Simulation summary

* BaFeSi4O10 in P4/ncc, #130: vdW-DF-cx m_spin(Fe) 3.32 μ_B
* Ba3SrCa2Te6 in C2/m, #12, (512) surface, outermost layer BaSrTe2 (out of Ba3SrCa2Te6), subsurface Ba2SrCaTe4 (out of Ba3SrCa2Te6) and Ba3SrCa2Te6, from the bulk band edges: HSE06 surface ionization potential 4.66 eV